Task: estimate the DFT-PBEsol result for B2 ScCd (Pm-3m).
Answer: mean linear thermal expansion coefficient at 300 K 12.44 10⁻⁶/K, mean Grüneisen parameter at 300 K 1.478, heat capacity at constant pressure at 300 K 50.18 J/(mol K) and entropy at 298.15 K 80.32 J/(mol K)

Q: What does PET-OMAD-S (machine-learned potential) give for TiMoN₂ (P6̄m2)?
A: The entropy at 298.15 K is 56.08 J/(mol K).